First-principles data

Q: What does r²SCAN give for TlPtF6 in R-3, no. 148?
A: The nearest-neighbour bond length d(Pt–F) is 1.90 Å and the nearest-neighbour bond length d(Tl–F) is 2.19 Å.

Q: What does vdW-DF give for In2Si2O7 in Fd-3m, no. 227?
A: The calculated direct gap Eg,dir is 2.663 eV.

Q: What does r²SCAN give for MgZnO2 in R-3m, no. 166?
A: The Mg RMS displacement per axis at 298 K is 0.067 Å, the Zn RMS displacement per axis at 298 K is 0.072 Å and the O RMS displacement per axis at 298 K is 0.069 Å.

Q: What does r²SCAN give for BiTi2TaO8 in C2/m, no. 12?
A: The number of electrons in occupied 6s states per Bi atom is 1.8, the Bi 6s-band center vs. VBM (occupied states) is -8.05 eV, the number of electrons in occupied 6p states per Bi atom is 1.1, the Bi 6p-band center vs. VBM (occupied states) is -4.64 eV, the number of electrons in occupied 3d states per Ti atom is 2.0 and the Ti 3d-band center vs. VBM (occupied states) is -3.74 eV.

Task: estimate the r²SCAN result for Ni14PtCu in Amm2, no. 38.
Answer: Fermi-level density of states 1.07 per eV per atom

Task: estimate the PBEsol result for Cu3MoN4 in Pmn21.
Answer: softest optical mode frequency at q = 0 (negative if unstable) 99.05 1/cm

Q: What does r²SCAN give for B3AsO6 in C2, no. 5?
A: The stiffness matrix element C44 is 22.4 GPa, the stiffness matrix element C55 is 72.3 GPa, the stiffness matrix element C66 is 89.7 GPa, the stiffness matrix element C15 is -37.6 GPa, the stiffness matrix element C25 is 10.3 GPa and the stiffness matrix element C35 is -39.0 GPa.

Q: What does r²SCAN give for CsAg2Ca2F7 in I4/mmm?
A: The electric field gradient Vzz at Cs is -3.21 ×10²¹ V/m², the Cs-site field-gradient asymmetry parameter is 0.00, the absolute value of eQV_zz/h at the cesium nucleus is 0.266 MHz, the highest pure quadrupole resonance frequency of cesium is 0.057 MHz, the electric field gradient Vzz at Ag is 4.58 ×10²¹ V/m² and the Ag-site field-gradient asymmetry parameter is 0.00.

Task: estimate the r²SCAN result for Zr2Zn3In in Fmmm, no. 69.
Answer: Fermi-level density of states 0.45 per eV per atom

Task: estimate the r2SCAN+rVV10 result for BaNb4O6 (001) (P4/mmm) on a Cu (100) (Fm-3m) substrate.
Answer: work of separation 1.49 J m-2, shortest distance across the interface 2.67 Å and contact potential difference Φ(BaNb4O6) − Φ(Cu) -1.93 eV

Task: estimate the r²SCAN result for ZrIr4Si2 in Pnma, no. 62.
Answer: mean atoms-in-molecules (AIM) charge on Zr 1.86 e, mean atoms-in-molecules (AIM) charge on Ir -1.15 e and mean atoms-in-molecules (AIM) charge on Si 1.37 e

Q: What does r²SCAN give for Ru4Ga3Ge in Pmmm, no. 47 (remark: metallic, and in good metals electrons carry most of the heat)?
A: The ratio of bulk modulus to shear modulus is 2.34, the longitudinal elastic wave velocity (vl) is 5.80 km s⁻¹, the vt is 3.02 km s⁻¹, the mean acoustic wave velocity is 3.38 km s⁻¹, the ΘD is 423 K and the amorphous limit of the lattice thermal conductivity is 1.2 W/m-K.